* Ga3Au4Ca2Sb (No. 115): DFT (r2SCAN) real dielectric function ε1(633 nm) -8.7, absorptive part ε2 of the complex permittivity for 633 nm light 14
* coesite (SiO2), B_Si, Wyck. 8f, x/a = 0.22, y/b = 0.41, z/c = 0.46: r2SCAN with HSE06 band edges (remark: further charges may be stable) free-to-bound emission linewidth at room temperature (electron capture in charge state 0) 0.94 eV
* Fe2AuAl3 (P4/mmm): DFT (r2SCAN) ε2 at 0.5 eV excluding the intraband (Drude) term 47, ε2 at 0.75 eV excluding the intraband (Drude) term 40, ε2 at 1 eV excluding the intraband (Drude) term 36, ε2 at 1.25 eV excluding the intraband (Drude) term 30, ε2 at 1.5 eV excluding the intraband (Drude) term 30, ε2 at 2 eV excluding the intraband (Drude) term 20
* kyawthuite (BiSbO4), Cr_Sb: hybrid DFT (HSE06) (0/−1) acceptor level above the valence band 1.11 eV, (0/−1) acceptor level below the conduction band 3.18 eV, (−1/−2) double acceptor level above the valence band 1.93 eV, (−1/−2) double acceptor level below the conduction band 2.37 eV
* NbMnFeSn (F-43m): DFT (r2SCAN) abs(m_spin) on Mn (SOC) 2.94 Bohr magnetons, abs(m_spin) on Fe (SOC) 2.43 Bohr magnetons
* CrIrSc2O8 (No. 65): hybrid DFT (HSE06) max. atomic spin moment ms 1.347 Bohr magnetons
* ordered Ba0.5Ca0.5F2 (No. 141): DFT (PBEsol) single-crystal elastic constant C33 111.5 GPa, single-crystal elastic constant C44 25.57 GPa, isotropic Poisson ratio (VRH) 0.328, isotropic aggregate VP 4.997 km/s, vt (polycrystal) 2.527 km/s, Debye temperature ΘD from the average sound velocity 333.5 K
* Gd2O3(110) (Ia-3) covered by Mg(0001) (P6_3/mmc): r2SCAN+rVV10 (remark: this method failed a lab check: work of separation) work of separation 1.05 J/m²
* Zn2BaSi2O7 (No. 63), temp. 300 K: DFT (r2SCAN) lattice thermal conductivity along the a axis 3.3 W/m·K, lattice thermal conductivity along the b axis 2.0 W/m·K, κL,c 2.9 W/m·K
* AlTiSc2 (No. 225): PET-OMat-S (machine-learned potential) minimum optical phonon frequency ω_min at the Γ point (imaginary modes negative) 162.9 cm^-1
* AuZr2C (No. 194): OFR2 electronic density of states near the Fermi level (within about 0.4 eV) 0.706 states/eV per atom
* C12H11ClFeO (No. 4): r2SCAN+rVV10 conduction-band effective mass 3.50 m_0
* SnRu2Ta2Te(211) surface (No. 122): DFT (r2SCAN) (remark: may be polar) surface energy per unit area 2.08 J/m²
* CdHg2S3(010) surface (No. 9), Hg2S2-terminated, with HgCdS2 beneath, from the bulk band edges: hybrid DFT (HSE06) surface ionization energy 6.38 eV
* Zn2CdO3 (No. 9): DFT (r2SCAN) (remark: signs depend on the cell's orientation) piezoelectric tensor component e11 -0.76 C m⁻², piezoelectric tensor component e12 0.82 C m⁻², piezoelectric tensor component e13 -0.01 C m⁻², piezoelectric tensor component e15 -0.50 C m⁻², piezoelectric tensor component e24 -0.50 C m⁻², piezoelectric tensor component e26 0.75 C m⁻²
* YMg2Rh2 (P4/mbm): DFT (r2SCAN) reflectance (λ = 450 nm) 56 %, reflectance (λ = 550 nm) 53 %, reflectance (λ = 633 nm) 53 %, reflectance (λ = 650 nm) 52 %